According to r²SCAN+U, Ca2MnTaO6 (P21/m) has an electron effective mass m* of 1.90 m₀.
At the TASK level, C6H8As2 (P21/c) shows an electron effective mass m* of 0.44 m₀.
At the r²SCAN+rVV10 level, monoclinic BaI4Sn (C2/m, no. 12) shows an electron effective mass m* of 0.48 m₀.
According to r²SCAN, cubic LaLiO6SrTe (F-43m, no. 216) has an electron effective mass m* of 17.00 m₀.
At the MS2 level, YScInN3 (Imm2) (+1.5% uniaxial strain along [001]) shows an electron effective mass m* of 0.40 m₀.
According to r²SCAN, double perovskite Ca2InNbO6 has an electron effective mass m* of 1.00 m₀.
According to r²SCAN+U, EuCoO3 (Pnma) has an electron effective mass m* of 6.30 m₀.
According to r²SCAN, triclinic Pt4SSe3 (P-1, no. 2) has an electron effective mass m* of 0.55 m₀.